compound, space group, theory, result
Co2O3F, #64, r2SCAN+U, formation energy relative to the convex hull 179 meV atom⁻¹; density 5.24 g/cm^3
RbMgMnBr5 (rubidium magnesium manganese bromide), #15, r2SCAN+U+rVV10, formation energy relative to the convex hull 59 meV atom⁻¹; density 3.70 g/cm^3
Rb2KCuO2 (rubidium potassium copper oxide), #58, r2SCAN meta-GGA, formation energy relative to the convex hull 45 meV atom⁻¹; cohesive energy (E_coh) 3.10 eV atom⁻¹; density 3.72 g/cm^3
C6H10O2S, #62, r2SCAN+rVV10, formation energy relative to the convex hull 211 meV atom⁻¹; cohesive energy (E_coh) 4.35 eV atom⁻¹; density 1.45 g/cm^3
C12H12N4NiO4, #70, r2SCAN+rVV10, formation energy relative to the convex hull 154 meV atom⁻¹; cohesive energy (E_coh) 5.06 eV atom⁻¹; density 1.70 g/cm^3
Rb3In3SnO8 (rubidium indium tin oxide), #166, r2SCAN meta-GGA, formation energy relative to the convex hull 1 meV atom⁻¹; cohesive energy (E_coh) 4.16 eV atom⁻¹; density 5.77 g/cm^3; heat of formation with spin-orbit effects included -1.798 eV atom⁻¹
Pu2PoO6, #164, r2SCAN meta-GGA, formation energy relative to the convex hull 23 meV atom⁻¹; cohesive energy (E_coh) 5.58 eV atom⁻¹; density 11.04 g/cm^3; heat of formation with spin-orbit effects included -2.674 eV atom⁻¹
Np(OH)2Cl, #11, r2SCAN+U, formation energy relative to the convex hull 0.0 meV atom⁻¹; density 6.56 g/cm^3